According to r2SCAN+U, TlPu2I6 (P-31m) has a formation energy of -1.35 eV/atom.
At the SevenNet-0 (machine-learned potential) level, SnHg3S4 (Pmm2) shows a volume of 28.6 Å3/atom.
At the DD-RSH-CAM level, a vacancy on the S sublattice (V_S) in BaSF (C2/m) shows an E(+1/0) - E_VBM of 0.83 eV and an E_CBM - E(+1/0) of 4.08 eV.
At the r²SCAN level, C14 TaCo2 (P63/mmc) (-1% biaxial strain in the (0001) plane) shows an εzz (z normal to the (0001) plane) of 0.750 %.
According to HSE06+SOC, free carriers (electrons) in KCuZrSe3 (Cmcm) has an absolute Seebeck coefficient S(T = 600 K) at doping level N = 1e+18 cm⁻³ of -675 μV/K, an absolute Seebeck coefficient S(T = 600 K) at doping level N = 1e+19 cm⁻³ of -477 μV/K, an absolute Seebeck coefficient S(T = 600 K) at doping level N = 1e+20 cm⁻³ of -280 μV/K and an absolute Seebeck coefficient S(T = 600 K) at doping level N = 1e+21 cm⁻³ of -87 μV/K.
At the band alignment in G0W0 (on r2SCAN's bands) level, the (01-12) facet of alpha-quartz-type GaAsO4 shows a surface IP (G0W0) of 11.37 eV and an electron affinity χ of the lowest-energy surface from G_0W_0 of 4.73 eV.
At the r2SCAN+rVV10 with HSE06 band edges level, a substitutional O impurity at the Bi site (O_Bi) in Ba2CaBi2 (Cmc21) (site at 0 0.18 0.74, multiplicity 4, Wyckoff letter a) shows a number of unpaired electrons in the +1 charge state of 0.00 and a number of unpaired electrons in the 0 charge state of 1.
According to r2SCAN+rVV10, YAgTeSe (P21) has an electron effective mass m* of 0.59 m₀.